{"compound": "V3Cr2", "space_group": "I4/mmm", "method": "r2SCAN, harmonic", "upper edge divided by lower edge of the lowest-frequency gap in the r2SCAN phonon spectrum (set to 1 without a gap)": 1, "zero-point energy (r2SCAN) [meV atom⁻¹]": 41.6, "vib. entropy (298 K, r2SCAN) [J/(mol K)]": 126.5}
{"compound": "strontium indate (SrIn2O4)", "space_group": "P21/c", "system": "element: O", "method": "r2SCAN, harmonic", "upper edge divided by lower edge of the lowest-frequency gap in the r2SCAN phonon spectrum (set to 1 without a gap)": 1.01, "zero-point energy (r2SCAN) [meV atom⁻¹]": 54.2, "vib. entropy (298 K, r2SCAN) [J/(mol K)]": 167.3, "r2SCAN O-projected mean phonon frequency ⟨ω⟩ [cm⁻¹]": 389, "average force constant of the O atoms from the r2SCAN meta-GGA [N/m]": 162, "RMS displacement of O along one axis at 0 K (r2SCAN) [Å]": 0.0594}
{"compound": "ScInS3", "space_group": "I41/amd", "method": "r2SCAN+rVV10, harmonic", "upper edge divided by lower edge of the lowest-frequency gap in the r2SCAN phonon spectrum (set to 1 without a gap)": 1, "zero-point energy (r2SCAN) [meV atom⁻¹]": 39.1, "vib. entropy (298 K, r2SCAN) [J/(mol K)]": 147.0}
{"compound": "Ti3Cu4Sn4", "space_group": "I-42m", "method": "r2SCAN, harmonic", "upper edge divided by lower edge of the lowest-frequency gap in the r2SCAN phonon spectrum (set to 1 without a gap)": 1.14, "zero-point energy (r2SCAN) [meV atom⁻¹]": 32.3, "vib. entropy (298 K, r2SCAN) [J/(mol K)]": 355}
{"compound": "phosphorus pentoxide (P2O5)", "space_group": "C2", "method": "r2SCAN+rVV10, harmonic", "upper edge divided by lower edge of the lowest-frequency gap in the r2SCAN phonon spectrum (set to 1 without a gap)": 1.01, "zero-point energy (r2SCAN) [meV atom⁻¹]": 105.6, "vib. entropy (298 K, r2SCAN) [J/(mol K)]": 102.2, "experimental value": "P4O10 (phase not stated): standard entropy 54.68 cal/(mol K) (298 K)"}
{"compound": "Be7PbSn8As16", "space_group": "I-4", "method": "r2SCAN, harmonic", "upper edge divided by lower edge of the lowest-frequency gap in the r2SCAN phonon spectrum (set to 1 without a gap)": 1.81, "zero-point energy (r2SCAN) [meV atom⁻¹]": 39.5, "vib. entropy (298 K, r2SCAN) [J/(mol K)]": 1024}
{"compound": "BaS7", "space_group": "C2", "system": "element: Ba", "method": "r2SCAN, harmonic", "upper edge divided by lower edge of the lowest-frequency gap in the r2SCAN phonon spectrum (set to 1 without a gap)": 1.22, "zero-point energy (r2SCAN) [meV atom⁻¹]": 38.5, "vib. entropy (298 K, r2SCAN) [J/(mol K)]": 276.8, "r2SCAN Ba-projected mean phonon frequency ⟨ω⟩ [cm⁻¹]": 78, "average force constant of the Ba atoms from the r2SCAN meta-GGA [N/m]": 65, "RMS displacement of Ba along one axis at 0 K (r2SCAN) [Å]": 0.048}
{"compound": "Li2SiS3", "space_group": "Cmc21", "method": "r2SCAN, harmonic", "upper edge divided by lower edge of the lowest-frequency gap in the r2SCAN phonon spectrum (set to 1 without a gap)": 1.11, "zero-point energy (r2SCAN) [meV atom⁻¹]": 54.1, "vib. entropy (298 K, r2SCAN) [J/(mol K)]": 138.6}